Calculations on an AlNi2Er2(001) slab (Immm) with r2SCAN (remark: on (001), next to Al, Er and Ni) yield a barrier to splitting gaseous N2 in r2SCAN of 0.14 eV and an energy of N2's fragments side by side in r2SCAN of -2.71 eV.